First-principles data

We ran HSE06 on titanium aluminum carbide 312 (space group No. 194) (-2% biaxial strain in the (11-20) plane) and found that its near-Fermi-level density of states (DOS, window half-width ≈ 0.4 eV) is 0.218 states/eV per atom, its energy difference ΔE with respect to the unstrained lattice is 13.33 meV atom⁻¹ and its average in-plane stress (σxx + σyy)/2 (tensile > 0) is -8.831 GPa.

We ran rVV10 on ZrSnPt3Se10 (space group P3m1) (at 1.5 GPa) and found that its near-Fermi-level density of states (DOS, window half-width ≈ 0.4 eV) is 0.224 states/eV per atom.

We ran SG4 on FeCo5Al6 (space group No. 65) and found that its near-Fermi-level density of states (DOS, window half-width ≈ 0.4 eV) is 0.441 states/eV per atom.

We ran LAK on Al3B3N4As2 (space group No. 156) (on the lattice of Al3B3N4P2) (remark: doubtful: the average over energy may be far from the value at the Fermi level itself, and can even change the other way) and found that its near-Fermi-level density of states (DOS, window half-width ≈ 0.4 eV) is 0.089 states/eV per atom.